First-principles data

r2SCAN run on tetragonal rubidium potassium copper chloride Rb₂KCu₂Cl₇ [I4/mmm] finished: mean spins with what they induce (Cu) = 0.61 μB
r2SCAN run on tetragonal scandium iron cobalt boride ScFeCoB₂ [I4̄m2] finished: mean spins with what they induce (Fe) = 2.01 μB, mean spins with what they induce (Co) = 0.64 μB
r2SCAN run on rhombohedral scandium iridium oxide Sc₆IrO₁₂ [R3̄] finished: mean spins with what they induce (Ir) = 3 μB